DFT results

| compound | symmetry | method | result |
|---|---|---|---|
| Ca2MgRh2 | P4/mbm | r²SCAN | unscreened plasma energy of the conduction electrons 3.20 eV; lowest plasmon frequency 7.92 eV; α_s (opaque sample) 47 %; visible light transmittance of a 10 nm film 28 %; width of the energy range where the principal components of Re ε differ in sign 0.00 eV; avg. Im ε_inter for λ from 800 to 2500 nm 21 |
| Ag3ZnAl2 | Pmmn | r²SCAN | unscreened plasma energy of the conduction electrons 6.95 eV; smallest eigenvalue of the unscreened plasma frequency tensor 6.52 eV; lowest plasmon frequency 10.35 eV; LSPR quality factor −ε′/ε″ (λ = 633 nm) 0.41; α_s (opaque sample) 27 %; visible light transmittance of a 10 nm film 16 % |
| Sc4Ir5Al | P4/mmm | r²SCAN | unscreened plasma energy of the conduction electrons 2.54 eV; smallest eigenvalue of the unscreened plasma frequency tensor 1.31 eV; lowest plasmon frequency 14.56 eV; LSPR quality factor −ε′/ε″ (λ = 633 nm) 0.30; α_s (opaque sample) 40 %; visible light transmittance of a 10 nm film 32 % |
| V6IrAs | Pm-3 | r²SCAN | unscreened plasma energy of the conduction electrons 2.65 eV; lowest plasmon frequency 22.21 eV; LSPR quality factor −ε′/ε″ (λ = 633 nm) 0.24; α_s (opaque sample) 34 %; visible light transmittance of a 10 nm film 12 %; avg. Im ε_inter for λ from 800 to 2500 nm 55 |
| CaScTaIr2 | I-4m2 | r²SCAN | unscreened plasma energy of the conduction electrons 2.97 eV; smallest eigenvalue of the unscreened plasma frequency tensor 2.73 eV; lowest plasmon frequency 11.37 eV; α_s (opaque sample) 50 %; visible light transmittance of a 10 nm film 31 %; width of the energy range where the principal components of Re ε differ in sign 0.00 eV |
| MoAl12 | Im-3 | r²SCAN | unscreened plasma energy of the conduction electrons 3.76 eV; lowest plasmon frequency 16.95 eV; LSPR quality factor −ε′/ε″ (λ = 633 nm) 0.24; α_s (opaque sample) 30 %; visible light transmittance of a 10 nm film 9 %; avg. Im ε_inter for λ from 800 to 2500 nm 70 |
| Zr3Zn2Al3 | Cmcm | r²SCAN | unscreened plasma energy of the conduction electrons 2.66 eV; smallest eigenvalue of the unscreened plasma frequency tensor 2.48 eV; lowest plasmon frequency 15.51 eV; α_s (opaque sample) 46 %; visible light transmittance of a 10 nm film 30 %; width of the energy range where the principal components of Re ε differ in sign 0.00 eV |
| Mg4AuGa | R-3m | r²SCAN | unscreened plasma energy of the conduction electrons 5.57 eV; smallest eigenvalue of the unscreened plasma frequency tensor 5.02 eV; lowest plasmon frequency 2.21 eV; optical transparency window width ΔE above the plasmon 0.00 eV; LSPR quality factor −ε′/ε″ (λ = 633 nm) 1.6; α_s (opaque sample) 27 % |
| BaPdAgSb2 | I-4m2 | r²SCAN+rVV10 | unscreened plasma energy of the conduction electrons 4.03 eV; lowest plasmon frequency 11.95 eV; α_s (opaque sample) 52 %; visible light transmittance of a 10 nm film 37 %; width of the energy range where the principal components of Re ε differ in sign 0.00 eV; avg. Im ε_inter for λ from 800 to 2500 nm 16 |
| Mg2ZnSi2 | P-1 | r²SCAN | unscreened plasma energy of the conduction electrons 3.29 eV; smallest eigenvalue of the unscreened plasma frequency tensor 2.58 eV; lowest plasmon frequency 14.74 eV; α_s (opaque sample) 45 %; visible light transmittance of a 10 nm film 14 %; width of the energy range where the principal components of Re ε differ in sign 0.00 eV |
| Sr2Pd3CuAl4 | P-4m2 | r²SCAN | unscreened plasma energy of the conduction electrons 5.03 eV; smallest eigenvalue of the unscreened plasma frequency tensor 4.00 eV; lowest plasmon frequency 11.96 eV; LSPR quality factor −ε′/ε″ (λ = 633 nm) 1.0; α_s (opaque sample) 26 %; visible light transmittance of a 10 nm film 37 % |
| Ba4AgAu | P4/mmm | r²SCAN | unscreened plasma energy of the conduction electrons 2.89 eV; smallest eigenvalue of the unscreened plasma frequency tensor 2.70 eV; lowest plasmon frequency 7.90 eV; LSPR quality factor −ε′/ε″ (λ = 633 nm) 1.0; α_s (opaque sample) 47 %; visible light transmittance of a 10 nm film 67 % |